| Compound | Symmetry | Method | Result |
|---|---|---|---|
| trigonal Li2TeCl6 | #162 | rev-vdW-DF2 | cell volume V 210.6 Å³; number of formula units Z 1 |
| SrMg2N2 | P-3m1 | PBE | conventional cell volume (5 atoms) 73.38 Å³ |